{"compound": "KMnTe2", "space_group": "I-4m2", "method": "r2SCAN+rVV10", "interband ε2 (0.5 eV)": 21, "interband ε2 (0.75 eV)": 8.8, "interband ε2 (1 eV)": 4.2, "interband ε2 (1.25 eV)": 3.3, "interband ε2 (1.5 eV)": 1.8, "interband ε2 (2 eV)": 0.12}
{"compound": "VWRh₆", "space_group": "P4/mmm", "method": "r2SCAN", "interband ε2 (3 eV)": 26, "interband ε2 (5 eV)": 6.4}
{"compound": "TaFeGa", "space_group": "Imma", "method": "r2SCAN", "interband ε2 (3 eV)": 15, "interband ε2 (5 eV)": 10}
{"compound": "ScHfSnC", "space_group": "P6₃mc", "method": "r2SCAN", "interband ε2 (3 eV)": 11, "interband ε2 (5 eV)": 9.7}
{"compound": "NdNiSi2", "space_group": "Cmcm", "method": "r2SCAN", "interband ε2 (0.5 eV)": 33, "interband ε2 (0.75 eV)": 20, "interband ε2 (1 eV)": 15, "interband ε2 (1.25 eV)": 17, "interband ε2 (1.5 eV)": 19, "interband ε2 (2 eV)": 18}
{"compound": "B20 AuBe", "method": "r2SCAN", "interband ε2 (3 eV)": 12, "interband ε2 (5 eV)": 7.5}
{"compound": "Co₂PdTe₆", "space_group": "P-31m", "method": "r2SCAN+rVV10", "interband ε2 (3 eV)": 11, "interband ε2 (5 eV)": 5.1}
{"compound": "Hf3RhN", "space_group": "Cmcm", "method": "r2SCAN", "interband ε2 (3 eV)": 10, "interband ε2 (5 eV)": 8.8}